First-principles data

[r²SCAN] tetragonal LaYCo₄B₄ (P4/mmm): unscreened Drude plasma energy = 3.37 eV, minimum unscreened plasma energy over polarizations = 3.16 eV, lowest plasmon frequency = 14.24 eV, opaque-surface solar absorptance α_sol = 47 %, light transmittance τ_v of a 10 nm layer = 30 %, hyperbolic bandwidth = 0.00 eV
[HISS] cubic CaCu₃Sn₄O₁₂ (Im3̄), selenium incorporated on the oxygen sublattice, 1 out of 24: calculated largest E_g near the Fermi energy = 3.244 eV, calculated E_LUMO − E_HOMO = 3.244 eV, net spin magnetisation per cell = 6 μB, highest spin magnetic moment among all atomic sites = 0.797 μB